1. CuSn alloyed with Fe at 3 of 10 Cu positions and In at 1 of 10 Sn positions: r2SCAN (remark: it fails the test of stability) volume change on forming from the elements -4.25 %, heat of formation 0.0197 eV/atom, energy above competing phases 0.056 eV/atom